Calculated properties

CoCr₃Li₃O₈ (space group R-3m) was studied in r2SCAN+U shifted to the HSE06 gap, where its theoretical onset above band gap equals 0.04 eV, its onset of direct absorption at 10 per μm equals 2.73 eV, its direct absorption at 589 nm equals 0.00 per μm and its efficiency of an ideal solar cell 0.5 μm thick by direct absorption equals 15.1 %. MgMn₄O₈ (space group P-1) was studied in r2SCAN+U shifted to the HSE06 gap, where its theoretical onset above band gap equals 0.28 eV, its onset of direct absorption at 10 per μm equals 4.12 eV, its direct absorption at 589 nm equals 0.00 per μm and its efficiency of an ideal solar cell 0.5 μm thick by direct absorption equals 6.6 %.